Calculated properties

## InAsF6 (R-3), (11-20) surface, 3.8 Å film
DFT (PBEsol) results
surface electron affinity (EA): 3.77 eV

## BiHo6O12 (0001) (R-3)
r2SCAN meta-GGA results
work function: 6.35 eV

## CuKS2TeZr (Cmcm)
r²SCAN+rVV10 results
EFG V_zz (Te): 3.24 ×10²¹ V/m²
quadrupole asymmetry parameter for tellurium: 0.44
EFG V_zz (S): 3.84 ×10²¹ V/m²
quadrupole asymmetry parameter for sulfur: 0.58
magnitude of C_Q(S): 6.44 MHz
highest ν_NQR(S): 3.39 MHz

## AuS (C2/m)
r²SCAN + SOC results
remark: The undoped crystal's own electrons and holes change the coefficient by 10 μV/K or more up to 10¹⁸ per cm³ at 600 K and up to 10¹⁹ at 900 K, and the second set's often at heavier doping and lower temperature too. Those values, of which some even have their sign reversed, hang on the gap, and on giving electrons and holes the same relaxation time. r2SCAN usually makes a gap too narrow. HSE06 gives these bands a gap of 1.00 eV
S (undoped, 300 K): -411 μV K⁻¹
S (undoped, 600 K): -225 μV K⁻¹
S (undoped, 900 K): -158 μV K⁻¹